Computed values

compound	space group	case	functional	remark	result
Ba3Ir2Ga4	C2/m, #12	-	r²SCAN	-	computed band gap 0.00 eV
Ta4Nb	I4/m, #87	(001) surface plane, 11.5 Å film	rev-vdW-DF2	-	computed band gap 0.00 eV
antiferrodistortive SrTiO3	-	-	r²SCAN	has imaginary modes	most imaginary phonon frequency -87 cm-1; highest phonon frequency 835 cm-1
SrPdAl4	Pmma, #51	-	r²SCAN	-	reflectance (450 nm) 62 %; reflectance (550 nm) 59 %; reflectance (633 nm) 60 %; reflectance (650 nm) 61 %
SnSO4	P21/c	-	HSE06	-	computed least direct gap 5.50 eV; computed band gap with spin-orbit coupling 5.46 eV; computed least direct gap with spin-orbit coupling 5.46 eV
cubic CsCl(110) on top of α-Ge3N4(10-10)	-	-	r2SCAN+rVV10 with HSE06 band edges	-	valence offset (film less substrate) -1.60 eV; conduction offset (film less substrate) 1.16 eV
Cu10AgAu	C2/m	-	HSE06	-	energy of formation 0.00 eV/atom
Sc2PO	R-3m, #166	-	r²SCAN	-	permittivity at 633 nm (ε1) 1.9; permittivity at 633 nm (ε2) 8.1
MnFeSi8	Cmmm, #65	-	BEEF-vdW	-	density of states within about 0.2 eV of the Fermi level 0.447 states/eV per atom; spin polarisation near the Fermi level -13.77 %
W2N3	Cm, #8	-	HSE06	-	computed band gap 0.00 eV
RaSi7P10	P1, #1	-	r²SCAN	-	electron density of states mass 0.53 m_e; effective density of conduction states at 300 K 9.8e+18 per cm³; distance to the next conduction band 0.29 eV; hole mass 1.4 m_e; hole density of states mass 2.6 m_e; effective density of valence states at 300 K 1.1e+20 per cm³
MgHgZnS3	Imm2, #44	-	mTASK	-	hole mass (harmonic mean over directions) 0.605 m_e
LiCo3Ga4	Im-3m, #229	-	HSE06	-	computed band gap 0.00 eV
CH4LiN3	P21/c	at 300 K	r2SCAN+rVV10	-	lattice thermal conductivity 3.6 W/(m K); isotopically pure lattice thermal conductivity 3.6 W/(m K); lattice thermal conductivity in 100 nm grains 3.0 W/(m K); isochoric heat capacity 2.19 MJ/(m³ K)
Hf2ZrSi2	P4/mbm	-	Eliashberg theory (on r2SCAN's linear response, with PBEsol's spin-orbit correction)	-	Sommerfeld coefficient γ in r2SCAN, with any correction for spin-orbit coupling 11.82 mJ/(mol K²); superconducting temperature by anisotropic Eliashberg theory in r2SCAN, with any correction for spin-orbit coupling 0.6 K; electron-phonon coupling λ 0.40; superconducting temperature by isotropic Eliashberg theory in r2SCAN, with any correction for spin-orbit coupling 0.4 K; London penetration depth without defects in r2SCAN, with any correction for spin-orbit coupling 64 nm; coherence length without defects in r2SCAN, with any correction for spin-orbit coupling 925 nm
scheelite-type NdAsO4	-	-	r2SCAN, of the electrons alone, at long wavelengths	-	birefringence 0.027; refractive index 1.925
Na2GeSiS4	Pmn21, #31	-	r²SCAN	-	volume 23.8 Å³/atom
CsNa2PuCl6	R3, #146	-	r2SCAN+rVV10	-	distance to the next valence band of its spin 0.16 eV; distance to the valence top of the other spin 2.29 eV
TiAl3	I4/mmm, #139	-	r²SCAN	-	highest phonon frequency 413 cm-1; mean phonon frequency 268 cm-1; Debye temperature of the mean phonon frequency 513 K; widest phonon gap 0 cm-1; zero point energy 49.7 meV/atom; isochoric specific heat at 298 K 0.671 J/(g K)
Ba5Ge3F	I4/mcm, #140	-	r²SCAN	-	nearest neighbours (Ge–Ge) 2.53 Å; nearest neighbours (Ba–F) 2.65 Å; nearest neighbours (Ba–Ge) 3.47 Å
Bi6TiO8(PO4)2	C2, #5	-	r²SCAN	signs depend on the cell's orientation	second-harmonic coefficient (d16) 1.95 pm/V; second-harmonic coefficient (d22) 1.56 pm/V; second-harmonic coefficient (d23) 0.46 pm/V; second-harmonic coefficient (d14) -0.30 pm/V
CaLa2YSb4	P2/m	-	r2SCAN+rVV10	-	nearest neighbours (Y–Sb) 3.14 Å; nearest neighbours (Ca–Sb) 3.18 Å; nearest neighbours (La–Sb) 3.22 Å
monolayer GaSe on Al(110)	-	-	r2SCAN+rVV10	-	unrelaxed work of separation 0.324 J/m²; spacing 3.036 Å; work function of the contact 4.041 eV; change of vacuum level on adding the sheet -0.063 eV
SrCaPb	Pnma, #62	-	HSE06	-	computed least direct gap 0.65 eV; computed band gap with spin-orbit coupling 0.43 eV